formula  symmetry  case  method  remark  heat of formation [eV atom⁻¹]  lab value
Ti2CGa MAX phase  P6_3/mmc, #194  -  DFT-PBE  -  -0.80  -
rock salt TaC  -  -  DFT-r2SCAN  -  -0.74  formation enthalpy = -35 kcal/mol, or -0.759 eV/atom (298 K)
I1 O4 P1 Sb4  C2/m, #12  -  r2SCAN+rVV10  doubtful: it includes the strain energy of another functional's geometry  -0.88  -
Br1 Sb1 Te2 Zn4  I-4, #82  -  r2SCAN+rVV10  -  -0.42  -
sodium platinum germanide NaPtGe  Pnma, #62  -  DFT-r2SCAN  -  -0.52  -
Ge1 Nb1 Sb1  P4/nmm, #129  non-spin-polarized  r2SCAN+rVV10  -  -0.41  -
B2 Mo5 P1  I4/mcm, #140  -  DFT-r2SCAN  -  -0.44  -
potassium platinum chloride K2PtCl4  P4/mmm, #123  -  DFT-PBE  -  -1.39  formation enthalpy = -1054.4 kJ/mol (298 K)